| Formula | Symmetry | Method | Remark | Result |
|---|---|---|---|---|
| monoclinic InGa3P3As | Cm, #8 | GFN1-xTB (tight binding) | - | unit cell volume 373.3 Å³; number of atoms in the cell 16 |
| orthorhombic KBiHf2O6 | Amm2, #38 | PBE | - | unit cell volume 284.1 Å³; number of formula units Z 2 |
| triclinic La2Mn7O10 | P-1, #2 | r²SCAN+U | - | unit cell volume (Z = 2) 512.6 Å³ |
| monoclinic ZrMoS4 | Pm, #6 | rVV10 | - | unit cell volume 121.7 Å³; number of atoms in the cell 6; volume per atom 20.28 Å³ |
| trigonal NaCuTiF6 | P312, #149 | r2SCAN | - | unit cell volume 108.4 Å³; number of formula units Z 1 |
| cubic MgCd3Te4 | P-43m, #215 | PBEsol | - | unit cell volume (8 atoms) 271.6 Å³ |
| Ag | Fm-3m | r2SCAN | - | unit cell volume 69.46 Å³; number of atoms in the cell 4; volume per atom 17.37 Å³ |
| tetragonal Mg4Bi2O | I4/mmm, #139 | PBEsol | - | unit cell volume (14 atoms) 282.3 Å³ |
| alpha-tungsten(VI) oxide | P4/nmm, #129 | SevenNet-0 (machine-learned potential) | - | unit cell volume (Z = 2) 115.6 Å³ |
| trigonal SrMg2(PO4)2 | P-3, #147 | r2SCAN | - | unit cell volume (13 atoms) 186.0 Å³ |
| InGaCdO4 | R3m | PBEsol | - | unit cell volume (hexagonal axes, 21 atoms) 268.7 Å³ |
| tetragonal SrMg4 | I4/m, #87 | PET-OMAD-S (machine-learned potential) | - | unit cell volume 273.2 Å³; number of atoms in the cell 10; volume per atom 27.32 Å³ |
| tetragonal RhPtGa2 | P4/mmm, #123 | SevenNet-l3i5 (machine-learned potential) | - | unit cell volume 59.34 Å³; number of formula units Z 1 |
| La3InC | Pm-3m | r2SCAN | - | unit cell volume 144.9 Å³; number of atoms in the cell 5; volume per atom 28.98 Å³ |
| Ba2MnMoO6 | P4/mmm | PBEsol | - | unit cell volume 126.9 Å³; number of formula units Z 1 |
| LiYW2O8 | P2/c | r2SCAN | - | unit cell volume (Z = 2) 291.8 Å³ |
| tetragonal CaOs2As2 | I4/mmm, #139 | PET-OMat-S (machine-learned potential) | - | unit cell volume 187.6 Å³; number of formula units Z 2; volume per atom 18.76 Å³ |
| tetragonal RuPd8 | I4/mmm, #139 | PBEsol | doubtful: the cells may be in different spin or electronic states, so their differences needn't come from the stated change | unit cell volume (Z = 2) 260.2 Å³ |
| tetragonal Hf4NiP | P4/mcc, #124 | r2SCAN | - | unit cell volume 213.6 Å³; number of formula units Z 2 |
| fcc palladium | - | r2SCAN | - | unit cell volume 59.71 Å³; number of atoms in the cell 4; volume per atom 14.93 Å³ |
| rhombohedral B7Bi3As2Sb2 | R3m, #160 | r2SCAN | - | unit cell volume (hexagonal axes, Z = 3) 752.0 Å³ |
| trigonal PbGe2O6 | P-31m, #162 | r²SCAN+rVV10 | - | unit cell volume 96.30 Å³; number of atoms in the cell 9 |
| tetragonal Cs2Li4Br5Cl | I-42m, #121 | PBEsol | - | unit cell volume (Z = 2) 675.5 Å³ |
| Cs2PdO2 | Immm | r2SCAN | - | unit cell volume (Z = 2) 204.6 Å³; volume per atom 20.46 Å³ |
| trigonal Rb2Sb2Al2O7 | P-3m1, #164 | PBEsol | - | unit cell volume 234.8 Å³; number of atoms in the cell 13 |
| LaGaTeO6 | P-31c | r2SCAN | - | unit cell volume 241.0 Å³; number of atoms in the cell 18 |
| cubic rubidium hexafluorogermanate | - | PBE+D3(BJ) | - | unit cell volume (36 atoms) 649.2 Å³ |
| rutile GeO2 | P42/mnm | PBE+D3(BJ) | - | unit cell volume (6 atoms) 58.57 Å³ |
| AlVO4 | Cmcm | r²SCAN+U | - | unit cell volume 258.2 Å³; number of atoms in the cell 24 |
| rhombohedral ZnTlInO4 | R3m, #160 | rVV10+U | - | unit cell volume (hexagonal axes) 295.1 Å³; number of atoms in the cell 21 |
| CaAg | Cmcm | PBE | - | unit cell volume 219.3 Å³; number of atoms in the cell 8; volume per atom 27.41 Å³ |
| cubic CaCdCr4Te8 | F-43m, #216 | r2SCAN | - | unit cell volume (56 atoms) 1663 Å³ |